Simulation summary

compound; space group; case; functional; heat of solution of Cu [eV]; heat of solution of Cu at saturation [eV]; change of volume by one atom of Cu [Å³]; excess of the heat at saturation over that from the element [eV]
tetragonal pentatantalum trisilicide; -; single copper impurity atom; DFT (r2SCAN); 0.64; 0.81; 0.0; 0.17
TiHf2N; No. 71; single copper impurity atom; DFT (r2SCAN); 2.09; 2.62; -4.6; 0.54
Co10ThY; No. 65; single copper impurity atom; DFT (r2SCAN); -0.27; -0.13; 1.3; 0.14
LuB2C2; No. 127; single copper impurity atom; DFT (r2SCAN); 1.77; 1.78; 2.0; 0.01
Hf2Zr2TiC3N2; P-6m2; dilute Cu solute; DFT (r2SCAN); 1.63; 1.63; -1.3; 0.00